Crystal	Space group	Method	Remark	Formation energy [eV per atom]
osmium tetracarbonyl dichloride	C2/c	r2SCAN+rVV10	-	-0.83
SrTiIrGa	F-43m	RPA@r2SCAN	doubtful: it includes the strain energy of another functional's geometry	-0.14
CoNiP	P4/nmm	RPA@r2SCAN	doubtful: it includes the strain energy of another functional's geometry	-0.37
Co4Ni3Pd	Amm2	DFT-r2SCAN	-	0.02
Cd$_{4}$Se$_{3}$Te	Cmmm	DFT-r2SCAN	-	-0.57
MnFe$_{2}$Rh	I$\bar{4}$m2	DFT-r2SCAN	-	-0.07
La$_{3}$LuSe$_{6}$	Pnnm	vdW-DF2	-	-2.06
Ca2Rh	I4/mcm	PET-OMat-S (machine-learned potential)	-	-0.34